{"compound": "MgB-ended MgB2(10−14) with a Na(110) overlayer", "method": "r²SCAN+rVV10", "reversible work per unit area to separate the interface into two free surfaces [J/m^2]": 1.14, "min(W_sep, 2γ_metal) [J/m^2]": 0.53, "Young's contact angle [deg]": 0, "interface distance d_int [angstrom]": 1.98}
{"compound": "rhombohedral NaInS2(10-14)/orthorhombic Ba3GeO(010) junction", "method": "r²SCAN+rVV10", "work per unit area to separate the interface into two free surfaces [J/m^2]": 0.664, "shortest interfacial contact distance [angstrom]": 2.09, "dipole-induced potential shift at the interface [eV]": 1.65}
{"compound": "SrO(001) with a Pd(001) overlayer", "method": "r²SCAN+rVV10", "remark": "this method failed a lab check: a work of adhesion's change between two substrates", "reversible work per unit area to separate the interface into two free surfaces [J/m^2]": 1.16, "min(W_sep, 2γ_metal) [J/m^2]": 1.16, "Young's contact angle [deg]": 117}
{"compound": "rhombohedral MoB2(01-12)/rhombohedral Bi2Se3(0001) junction", "method": "r²SCAN+rVV10", "remark": "this method failed a lab check: work of separation", "work per unit area to separate the interface into two free surfaces [J/m^2]": 1.25}
{"compound": "orthorhombic KO(111)/cubic GaAs(111)B junction, fit 2", "method": "r²SCAN+rVV10", "work per unit area to separate the interface into two free surfaces [J/m^2]": 0.826, "shortest interfacial contact distance [angstrom]": 1.88, "dipole-induced potential shift at the interface [eV]": -2.82}
{"compound": "cubic ScS(100)/tetragonal TiAlN2(001) [rock salt (100)] junction", "method": "r²SCAN+rVV10", "work per unit area to separate the interface into two free surfaces [J/m^2]": 1.17, "shortest interfacial contact distance [angstrom]": 2.45, "contact potential difference Φ(ScS) − Φ(TiAlN2) [eV]": 1.06}
{"compound": "tetragonal FePt(001)/tetragonal ThCl4(001) junction", "method": "r²SCAN+rVV10", "remark": "this method failed a lab check: work of separation", "work per unit area to separate the interface into two free surfaces [J/m^2]": 0.85}
{"compound": "hexagonal Tl(0001)/cubic Cu(111) junction, fit 2", "method": "r²SCAN+rVV10", "work per unit area to separate the interface into two free surfaces [J/m^2]": 1.76, "shortest interfacial contact distance [angstrom]": 2.61, "contact potential difference Φ(Tl) − Φ(Cu) [eV]": -1.26}
{"compound": "TaN-ended tungsten carbide-structured TaN(10−11) with a Ga(010) overlayer", "method": "r²SCAN+rVV10", "reversible work per unit area to separate the interface into two free surfaces [J/m^2]": 2.40, "min(W_sep, 2γ_metal) [J/m^2]": 2.40, "interface distance d_int [angstrom]": 1.95}
{"compound": "cubic SrF2(111)/InSe(0001) [P-6m2] junction", "method": "r²SCAN+rVV10", "work per unit area to separate the interface into two free surfaces [J/m^2]": 0.303, "shortest interfacial contact distance [angstrom]": 3.47, "dipole-induced potential shift at the interface [eV]": 0.0177}
{"compound": "cubic LaAlO3(100)/monoclinic BiVO4(010) junction", "method": "r²SCAN+rVV10", "work per unit area to separate the interface into two free surfaces [J/m^2]": 1.66, "shortest interfacial contact distance [angstrom]": 2.10, "dipole-induced potential shift at the interface [eV]": -1.42}
{"compound": "P6/mmm YB2(11-20) on P-3m1 Co2AlSi2(01-11)", "method": "r²SCAN+rVV10", "work per unit area to separate the interface into two free surfaces [J/m^2]": 3.35, "shortest interfacial contact distance [angstrom]": 2.03, "contact potential difference Φ(YB2) − Φ(Co2AlSi2) [eV]": -1.63}
{"compound": "cubic ZnS(100)/rhombohedral CdCN2(01-12) junction", "method": "r²SCAN+rVV10", "work per unit area to separate the interface into two free surfaces [J/m^2]": 0.702, "shortest interfacial contact distance [angstrom]": 2.08, "dipole-induced potential shift at the interface [eV]": 0.819}
{"compound": "trigonal Te(10-10)/tetragonal HfO2(001) junction", "method": "r²SCAN+rVV10", "work per unit area to separate the interface into two free surfaces [J/m^2]": 0.306, "shortest interfacial contact distance [angstrom]": 3.00}
{"compound": "hexagonal CaAgP(10-10)/cubic PbSe(100) junction", "method": "r²SCAN+rVV10", "work per unit area to separate the interface into two free surfaces [J/m^2]": 1.05, "shortest interfacial contact distance [angstrom]": 2.72}
{"compound": "hexagonal TaSi2(0001)/hexagonal MoSe2(0001) junction", "method": "r²SCAN+rVV10", "remark": "this method failed a lab check: work of separation", "work per unit area to separate the interface into two free surfaces [J/m^2]": 0.75}
{"compound": "F-43m ZnS(100) on I-4 ZnAl2Se4(100), fit 2", "method": "r²SCAN+rVV10", "work per unit area to separate the interface into two free surfaces [J/m^2]": 1.82, "shortest interfacial contact distance [angstrom]": 2.21, "dipole-induced potential shift at the interface [eV]": 0.581}
{"compound": "cubic Li2O(111)/hexagonal BeO(0001)A junction", "method": "r²SCAN+rVV10", "work per unit area to separate the interface into two free surfaces [J/m^2]": 1.23, "shortest interfacial contact distance [angstrom]": 1.67, "dipole-induced potential shift at the interface [eV]": -1.10}
{"compound": "orthorhombic Ru2Si(001)/InSe(0001) [P63/mmc] junction", "method": "r²SCAN+rVV10", "remark": "this method failed a lab check: work of separation", "work per unit area to separate the interface into two free surfaces [J/m^2]": 0.93}
{"compound": "cubic AlAs(100)/orthorhombic In4Se3(010) junction", "method": "r²SCAN+rVV10", "work per unit area to separate the interface into two free surfaces [J/m^2]": 0.80, "shortest interfacial contact distance [angstrom]": 2.38, "dipole-induced potential shift at the interface [eV]": 0.39}
{"compound": "I-42d ZnSnAs2(110) on C2/m Y2Si2O7(010)", "method": "r²SCAN+rVV10", "work per unit area to separate the interface into two free surfaces [J/m^2]": 0.72, "shortest interfacial contact distance [angstrom]": 2.04, "dipole-induced potential shift at the interface [eV]": 2.45}
{"compound": "tetragonal Na2HgO2(110)/cubic CdTe(110) junction", "method": "r²SCAN+rVV10", "work per unit area to separate the interface into two free surfaces [J/m^2]": 0.479, "shortest interfacial contact distance [angstrom]": 2.29, "dipole-induced potential shift at the interface [eV]": -0.988}
{"compound": "Pca21 Bi2MoO6(120) on Cm ScAl3N4(010) [wurtzite (11-20)]", "method": "r²SCAN+rVV10", "work per unit area to separate the interface into two free surfaces [J/m^2]": 1.64, "shortest interfacial contact distance [angstrom]": 1.79, "dipole-induced potential shift at the interface [eV]": 0.141}
{"compound": "rhombohedral Ti2O3(0001)/monoclinic Co2Al9(001) junction", "method": "r²SCAN+rVV10", "work per unit area to separate the interface into two free surfaces [J/m^2]": 2.03, "shortest interfacial contact distance [angstrom]": 1.92, "contact potential difference Φ(Ti2O3) − Φ(Co2Al9) [eV]": -0.904}
{"compound": "cubic CoSi2(110)/tetragonal Pd4S(100) junction", "method": "r²SCAN+rVV10", "work per unit area to separate the interface into two free surfaces [J/m^2]": 4.06, "shortest interfacial contact distance [angstrom]": 2.29, "contact potential difference Φ(CoSi2) − Φ(Pd4S) [eV]": 0.182}
{"compound": "P-3m1 PtSe2(0001) on P63mc AlN(10-10)", "method": "r²SCAN+rVV10", "remark": "this method failed a lab check: work of separation", "work per unit area to separate the interface into two free surfaces [J/m^2]": 0.585}
{"compound": "tetragonal ZnSb2O6(100)/TiO2(100) [P42/mnm] junction", "method": "r²SCAN+rVV10", "work per unit area to separate the interface into two free surfaces [J/m^2]": 2.73, "shortest interfacial contact distance [angstrom]": 1.91, "dipole-induced potential shift at the interface [eV]": 0.617}
{"compound": "Fm-3m Pd(111) on Cmcm Ta3N5(001)", "method": "r²SCAN+rVV10", "remark": "this method failed a lab check: work of separation", "work per unit area to separate the interface into two free surfaces [J/m^2]": 2.14}
{"compound": "hexagonal PdTe(10-11)/W(110) [Im-3m] junction", "method": "r²SCAN+rVV10", "work per unit area to separate the interface into two free surfaces [J/m^2]": 3.03, "shortest interfacial contact distance [angstrom]": 2.63, "contact potential difference Φ(PdTe) − Φ(W) [eV]": -0.0510}
{"compound": "B-ended ScB2(11−21) with a Ga(010) overlayer", "method": "r²SCAN+rVV10", "reversible work per unit area to separate the interface into two free surfaces [J/m^2]": 2.33, "min(W_sep, 2γ_metal) [J/m^2]": 2.33, "Young's contact angle [deg]": 40, "interface distance d_int [angstrom]": 1.81}
{"compound": "hexagonal Cd(0001)/cubic NdHg(111) junction", "method": "r²SCAN+rVV10", "work per unit area to separate the interface into two free surfaces [J/m^2]": 1.64, "shortest interfacial contact distance [angstrom]": 3.08, "contact potential difference Φ(Cd) − Φ(NdHg) [eV]": 1.21}
{"compound": "hexagonal WC(10-10)/trigonal Ge2Sb2Te5(0001) junction, fit 2", "method": "r²SCAN+rVV10", "remark": "this method failed a lab check: work of separation", "work per unit area to separate the interface into two free surfaces [J/m^2]": 0.609}